Simulation summary

Ta₃Sb(PO₄)₆ (space group #146), n-type conduction / HSE06 + SOC (remark: The electrons are so heavy that they may hop rather than move in bands, which the calculation assumes) / Seebeck coefficient at 300 K (doping 1e+18 per cm³) -710 μV/K / Seebeck coefficient at 300 K (doping 1e+19 per cm³) -512 μV/K / Seebeck coefficient at 300 K (doping 1e+20 per cm³) -314 μV/K / Seebeck coefficient at 300 K (doping 1e+21 per cm³) -119 μV/K
calcium fluoride (space group #225), n-type conduction / r2SCAN + SOC / Seebeck coefficient at 300 K (doping 1e+18 per cm³) -420 μV/K / Seebeck coefficient at 300 K (doping 1e+19 per cm³) -228 μV/K / Seebeck coefficient at 300 K (doping 1e+20 per cm³) -76 μV/K